crystal & symmetry & system & theory & result \\
\hline
hexagonal InGaO3 & #194 & O 1s core level & HSE06 hybrid DFT & core-electron binding energy (CEBE) measured from the VB top 526.71 eV \\
In2AsP & I-42d & As 3d5/2 core level & HSE06 hybrid DFT & core-electron binding energy (CEBE) measured from the VB top 39.68 eV \\
BiTaO4 & Pnna & Bi 4f7/2 core level & HSE06 hybrid DFT & core-electron binding energy (CEBE) measured from the VB top 155.24 eV \\
KInP2S7 & #5 & P 2p core level, reference: CoP, in space group 62 & r2SCAN meta-GGA & core-electron binding energy (CEBE) measured from the VB top 131.02 eV; core-level shift (CLS) 1.52 eV; initial-state contribution to the core-level shift 0.28 eV; core-level shift due to final-state effects 1.24 eV \\
tetradymite-type Bi2Te2Se & - & Se 3d core level, reference: 2H-NbSe2, in space group 194 & r2SCAN meta-GGA & core-electron binding energy (CEBE) measured from the VB top 53.17 eV; core-level shift (CLS) 0.07 eV; initial-state contribution to the core-level shift 0.06 eV; core-level shift due to final-state effects 0.01 eV \\
Al2Mo3O12 & Pbcn & Mo 3d5/2 core level & HSE06 hybrid DFT & core-electron binding energy (CEBE) measured from the VB top 228.63 eV \\
HfO2 & P42/nmc & O 1s core level & HSE06 hybrid DFT & core-electron binding energy (CEBE) measured from the VB top 526.39 eV \\
GaAlN2 & #26 & Al 2p3/2 core level & HSE06 hybrid DFT & core-electron binding energy (CEBE) measured from the VB top 70.92 eV \\
SrAg2V4O12 & #125 & Sr 3d core level, reference: strontium, in space group 225 & r2SCAN meta-GGA & core-electron binding energy (CEBE) measured from the VB top 131.42 eV; core-level shift (CLS) -2.78 eV; initial-state contribution to the core-level shift -4.56 eV; core-level shift due to final-state effects 1.78 eV \\
Mg2TiO4 & P4122 & Ti 2p core level, reference: titanium, in space group 194 & r2SCAN meta-GGA & core-electron binding energy (CEBE) measured from the VB top 455.24 eV; core-level shift (CLS) 1.44 eV; initial-state contribution to the core-level shift -0.77 eV; core-level shift due to final-state effects 2.21 eV \\
scheelite-type SrMoO4 & - & Sr 3d core level, reference: strontium, in space group 225 & r2SCAN meta-GGA & core-electron binding energy (CEBE) measured from the VB top 130.75 eV; core-level shift (CLS) -3.45 eV; initial-state contribution to the core-level shift -5.38 eV; core-level shift due to final-state effects 1.93 eV \\
mullite-type Bi2Ga4O9 & - & Ga 2p3/2 core level & HSE06 hybrid DFT & core-electron binding energy (CEBE) measured from the VB top 1111.79 eV \\
Ga3AlO6 & #148 & Al 2p3/2 core level & HSE06 hybrid DFT & core-electron binding energy (CEBE) measured from the VB top 70.87 eV \\
Sr5Nb4O15 & #165 & O 1s core level, reference: IrO2, in space group 136 & r2SCAN meta-GGA & core-electron binding energy (CEBE) measured from the VB top 527.58 eV; core-level shift (CLS) -2.42 eV; initial-state contribution to the core-level shift -3.72 eV; core-level shift due to final-state effects 1.30 eV \\
CuSc5Se8 & #216 & Cu 2p core level, reference: copper, in space group 225 & r2SCAN meta-GGA & core-electron binding energy (CEBE) measured from the VB top 931.57 eV; core-level shift (CLS) -1.13 eV; initial-state contribution to the core-level shift -2.21 eV; core-level shift due to final-state effects 1.08 eV \\